## Mg3TeO6 (R-3)
r2SCAN meta-GGA results
ρ_calc: 4.47 g/cm3
formation energy ΔE_cp relative to the most competing phases: -49 meV atom⁻¹
atomization energy per atom: 4.78 eV atom⁻¹
measured: density = 4.47 g/cm³ (rhombohedral Mg3TeO6 type, X-ray density)

## rhombohedral Pd₃RhAs₈ (R3̄)
r2SCAN meta-GGA results
formation energy: -0.4 eV atom⁻¹

## orthorhombic Cu₃RhCa₄ (Pmm2)
r2SCAN meta-GGA results
remark: metallic, and in good metals electrons carry most of the heat
bulk modulus divided by modulus of rigidity: 2.03
longitudinal wave speed c_L: 4.20 km s⁻¹
transverse acoustic velocity: 2.29 km s⁻¹
mean sound velocity v_m: 2.56 km s⁻¹
Debye characteristic temperature: 267 K
theoretical minimum κ_L: 0.60 W/m-K

## RbNp(SO4)2 (P21/c)
r2SCAN+U results
mean Bader effective charge Q_B of Rb: 0.92 e
mean Bader effective charge Q_B of Np: 2.33 e
mean Bader effective charge Q_B of S: 4.07 e
mean Bader effective charge Q_B of O: -1.42 e

## tetragonal In₄TaTi₅ (P4/mmm)
r2SCAN meta-GGA results
magnetization M: 0.0 μB/atom

## YBi3Te6 (P21/m)
r2SCAN+rVV10 results
mean atomic volume: 35 Å³/atom

## tetragonal Cu₃FeTa₄ (P4/mmm), on the lattice of Zr4FeCu3
DFT-LDA results
DOS within ~0.2 eV of E_F: 0.815 states/eV per atom
spin polarization ratio near the Fermi energy: 20.55 %
maximum site-projected spin moment: 1.383 μB

## La24Ga7SbO48 (Cm)
r2SCANh results
ρ_calc: 6.14 g/cm3
formation energy ΔE_cp relative to the most competing phases: 18 meV atom⁻¹

## monoclinic C₁₆H₁₀N₄O₄PbS₂ (P2/c)
r2SCAN+rVV10 results
⟨V_Bader⟩(Pb): 24.7 Å3
⟨V_Bader⟩(C): 8.9 Å3
⟨V_Bader⟩(O): 16.2 Å3
⟨V_Bader⟩(N): 15.6 Å3
⟨V_Bader⟩(H): 4.7 Å3
⟨V_Bader⟩(S): 24.1 Å3

## trigonal Cr₂SrLi₂Se₅ (P3m1)
r2SCAN meta-GGA results
mean atomic volume: 22 Å³/atom

## NiOsSb4 (C2/m)
r2SCAN+rVV10 results
average formation energy E_f for a vacancy set: 2.28 eV

## monoclinic C₁₆H₁₂N₂O₅Pb (C2/c)
r2SCAN+rVV10 results
hole effective mass at 6° from the a axis: 0.94 m_e
hole mass 6° off the ab-plane normal: 6.1 m_e